CaCuGe2O6 (space group C2/c) by r²SCAN+U+rVV10 => elastic shear modulus 23 GPa, tensile modulus 63 GPa
rhombohedral FeRh15O24 (space group R3) by r²SCAN+U => elastic shear modulus 107 GPa, tensile modulus 282 GPa
AgInSn (space group Ima2) by r2SCAN meta-GGA => elastic shear modulus 15.4 GPa, tensile modulus 42.7 GPa, Poisson's ratio ν 0.38, density 8.24 g/cm³, bulk modulus B 61.6 GPa, universal anisotropic index 0.34
LaPdAuIn (space group R3m) by r2SCAN meta-GGA => elastic shear modulus 25.7 GPa, tensile modulus 69.5 GPa, Poisson's ratio ν 0.35, density 9.98 g/cm³, bulk modulus B 76.2 GPa, universal anisotropic index 0.25
rhombohedral Ta2VC2 (space group R-3m) by r2SCAN meta-GGA => elastic shear modulus 172 GPa, tensile modulus 427 GPa, Poisson's ratio ν 0.24, density 12.2 g/cm³, bulk modulus B 271 GPa, universal anisotropic index 0.13
MgAg12Ga3 (space group P4/mmm) by r2SCAN meta-GGA => elastic shear modulus 21.6 GPa, tensile modulus 60.3 GPa, Poisson's ratio ν 0.39, density 9.29 g/cm³, bulk modulus B 94.5 GPa, universal anisotropic index 4.5
K2Li3FeO4 (space group P21/c) by r²SCAN+U => elastic shear modulus 37.2 GPa, tensile modulus 93.2 GPa, Poisson's ratio ν 0.25, density 2.93 g/cm³, bulk modulus B 62.4 GPa, universal anisotropic index 0.20
monoclinic YCoC2 (space group Cc) by r2SCAN meta-GGA => elastic shear modulus 96.2 GPa, tensile modulus 245 GPa, Poisson's ratio ν 0.28, density 5.96 g/cm³, bulk modulus B 181 GPa, universal anisotropic index 0.31
tetragonal Ba2Ca2BiSbO (space group I4mm) by r²SCAN+rVV10 => elastic shear modulus 28.5 GPa, tensile modulus 70.3 GPa, Poisson's ratio ν 0.23, density 5.46 g/cm³, bulk modulus B 43.5 GPa, universal anisotropic index 0.72
tetragonal Mg3ZrAu4 (space group P4/mmm) by r2SCAN meta-GGA => elastic shear modulus 36.6 GPa, tensile modulus 98.0 GPa, Poisson's ratio ν 0.34, density 10.9 g/cm³, bulk modulus B 101 GPa, universal anisotropic index 1.9
Pd2Pt (space group P-3m1) by r2SCAN meta-GGA => elastic shear modulus 59.3 GPa, tensile modulus 163 GPa, Poisson's ratio ν 0.37, density 15 g/cm³, universal anisotropic index 1.0
tetragonal Ba4SnSb (space group I41/amd) by r2SCAN meta-GGA => elastic shear modulus 10.6 GPa, tensile modulus 27.5 GPa, Poisson's ratio ν 0.30, density 4.53 g/cm³, bulk modulus B 23.3 GPa, universal anisotropic index 0.93
hexagonal Sc2Be2C2S (space group P63/mmc) by r2SCAN meta-GGA => elastic shear modulus 122 GPa, tensile modulus 289 GPa
tetragonal CaY2Sn9 (space group P4/mmm) by r2SCAN meta-GGA => elastic shear modulus 21.0 GPa, tensile modulus 56.1 GPa, Poisson's ratio ν 0.34, density 6.81 g/cm³, bulk modulus B 57.7 GPa, universal anisotropic index 0.94
MnGa4Al (space group I4/mcm) by r2SCAN meta-GGA => elastic shear modulus 32.7 GPa, tensile modulus 85.2 GPa, Poisson's ratio ν 0.30, density 6.02 g/cm³, bulk modulus B 71.1 GPa, universal anisotropic index 0.54
tetragonal Mn6Fe7 (space group I4/mmm) by r2SCAN meta-GGA => elastic shear modulus 58 GPa, tensile modulus 148 GPa
tetragonal Rb2HgSnSe4 (space group I-42m) by r²SCAN+rVV10 => elastic shear modulus 14.0 GPa, tensile modulus 35.2 GPa, Poisson's ratio ν 0.26, density 5.58 g/cm³, bulk modulus B 24.0 GPa, universal anisotropic index 0.53
1T-Li2NiO2 by r²SCAN+U => elastic shear modulus 83 GPa, tensile modulus 206 GPa
monoclinic HfTiPd4 (space group C2/m) by r2SCAN meta-GGA => elastic shear modulus 49.1 GPa, tensile modulus 134 GPa, Poisson's ratio ν 0.37, density 11.3 g/cm³, bulk modulus B 170 GPa, universal anisotropic index 3.2
monoclinic Na2Ba6Si4O15 (space group P21/c) by r2SCAN meta-GGA => elastic shear modulus 44 GPa, tensile modulus 111 GPa
Y8InSe4 (space group I4/m) by r2SCAN meta-GGA => elastic shear modulus 33 GPa, tensile modulus 85 GPa
BaCa3Pd (space group Pm-3m) by r2SCAN meta-GGA => elastic shear modulus 11.6 GPa, tensile modulus 30.1 GPa, Poisson's ratio ν 0.29, density 3.09 g/cm³, bulk modulus B 24.1 GPa, universal anisotropic index 0.00
tetragonal HfTi2TaN4 (space group P4/mmm) by r2SCAN meta-GGA => elastic shear modulus 183 GPa, tensile modulus 458 GPa
CaLa2Mg9 (space group R-3m) by r2SCAN meta-GGA => elastic shear modulus 18.7 GPa, tensile modulus 47.7 GPa, Poisson's ratio ν 0.27, density 2.70 g/cm³, bulk modulus B 34.9 GPa, universal anisotropic index 0.14